First-principles data

perturbation theory (r2SCAN) gives stannite Ag2ZnSiSe4 in I-42m, No. 121 (temperature: 600, bands: hse06, carriers: holes, doping: 19) an electronic permittivity, as AMSET was given it of 7.2. r2SCAN+rVV10 gives MoTe2 on antimonene a binding energy of 13.75 meV/Å², a spacing of 3.85 Å and an interface dipole of -0.074 eV. GGA-PBEsol gives CoNi3 in I4/mmm a lowest optical phonon at the zone centre (negative if imaginary) of 217.5 cm⁻¹. r2SCAN+rVV10 predicts that Au(111) on a TiB2(10-11) substrate has a work of separation of 2.73 J/m², a shortest distance across of 2.14 Å and a contact potential of 0.57 eV. r²SCAN predicts that BaPdCuSb2 in P4/nmm, No. 129 has a theoretical band gap with spin-orbit coupling of 0.00 eV. PET-OMAD-S (machine-learned potential) predicts that SrMgAl in P4/nmm, No. 129 has a lowest optical phonon at the zone centre (negative if imaginary) of 87.31 cm⁻¹. HSEsol predicts that NdCu2GeP in I4mm has a net magnetic moment of 0.62 μB/atom. r²SCAN predicts that K2YbHgF6 in C2, No. 5 has an electrons per atom (filled shells, K 3p) of 6.0, a band centre from the Fermi level (filled shells, K 3p) of -13.17 eV, an electrons per atom (filled shells, Yb 5d) of 1.0, a band centre from the Fermi level (filled shells, Yb 5d) of -5.06 eV, an electrons per atom (filled shells, Yb 4f) of 13.1 and a band centre from the Fermi level (filled shells, Yb 4f) of -1.86 eV. GGA-PBEsol predicts that Sr4O2I3Br in Cm, No. 8 has a static dielectric constant of 10.7. r²SCAN predicts that Ti6CoBi2 in P-62m has a mean Bader basin volume (Ti) of 13.3 Å³, a mean Bader basin volume (Co) of 22.3 Å³ and a mean Bader basin volume (Bi) of 31.4 Å³. r²SCAN gives Nb4Pd in Fmmm a density of 9.184 g/cm³, a mean distance to the nearest neighbour of 2.772 Å, a lattice constant a of 3.395 Å, a lattice constant b of 4.430 Å, a lattice constant c of 22.99 Å and a mean distance from the Pd site to its 14 nearest neighbours of 2.958 Å. r2SCAN+rVV10 gives PS2F in Pnna, No. 52 a nearest neighbours (P–F) of 1.59 Å and a nearest neighbours (P–S) of 2.04 Å.